Simulation summary

- Cu3Au-type Ir₃V, Sb dopant on a vanadium site (Sb_V), 1 of 8 replaced: HSE06 (remark: doubtful: it includes the strain energy of another functional's geometry) substitution energy 2.04 eV
- MnCa₂Se₃ [Cmcm, orthorhombic], Ga dopant on a Mn site (Ga_Mn), 1 of 6 replaced: PBEsol substitution energy 0.03 eV
- Ni₃BaGe₂ [P6₃/mmc, hexagonal], Ga dopant on a Ge site (Ga_Ge), 1 of 12 replaced: HSE06 substitution energy 0.31 eV
- Sc2InAl3N6 [P-3m1], Ge substituting for Al (site 2 of 2), 1 in 12: vdW-DF-cx (remark: doubtful: it includes the strain energy of another functional's geometry) substitution energy 3.67 eV
- NbZrPb₂O₆ [R3m, rhombohedral], Cu dopant on a Pb site (Cu_Pb) (site 1 of 2), 1 of 8 replaced: r2SCAN+SOC (remark: doubtful: it includes the strain energy of another functional's geometry) substitution energy 0.58 eV
- cubic spinel Ge₃N₄, Ti dopant on a Ge site (Ti_Ge) (6-fold site), 1 of 24 replaced: PBEsol substitution energy -2.53 eV
- L12 TiAl3 [Pm-3m], In substituting for Ti, 1 in 8: r2SCAN substitution energy 3.19 eV
- Ga7P2As4Sb [R3m], Pb substituting for Ga (site 3 of 7), 1 in 21: MACE-MPA-0+D3(BJ) (machine-learned potential) substitution energy 1.33 eV
- In₆Pd₄Sr [I-42m, tetragonal], Ag dopant on a Pd site (Ag_Pd), 1 of 12 replaced: r2SCAN+SOC (remark: doubtful: it includes the strain energy of another functional's geometry) substitution energy 1.02 eV
- Ga₂Ti₆P [P-62m, hexagonal], Mn dopant on a Ti site (Mn_Ti) (12-fold site), 1 of 18 replaced: r2SCAN substitution energy 0.99 eV
- NiPtZr₂Ge₄ [Pm, monoclinic], Sb dopant on a Ge site (Sb_Ge) (next to 2 Ni and 1 Pt), 1 of 16 replaced: PBEsol substitution energy 0.36 eV
- Sr₂PAt [R-3m, rhombohedral], Si dopant on a P site (Si_P), 1 of 7 replaced: HSE06 (remark: doubtful: it includes the strain energy of another functional's geometry) substitution energy 3.08 eV